HgBrI (Cmc21), at 1 GPa
functional: vdW-DF-C09
remark: doubtful
volume: 30.4 Å³ per atom

WMo2S5Te (Cm), sheet, 2 layers
functional: rVV10
theoretical band gap: 0.66 eV

SmDyEr2N4 (P2/m, monoclinic)
functional: r2SCAN
volume: 14.7 Å³ per atom

amorphous Ge25Sb18Se57
functional: r²SCAN+rVV10
remark: a learned potential made the glass; its conductivities tend to be high
Cahill-Pohl minimum thermal conductivity at 300 K: 0.29 W/(m K)
Cahill-Pohl minimum thermal conductivity at high temperature: 0.29 W/(m K)
longitudinal speed of sound: 2.38 km/s
transverse speed of sound: 1.31 km/s